| compound | symmetry | method | unit-cell volume (18 atoms) [Å³] |
|---|---|---|---|
| orthorhombic Cs2Cu2ZrTe4 | C222 | DFT (r2SCAN) | 616.0 |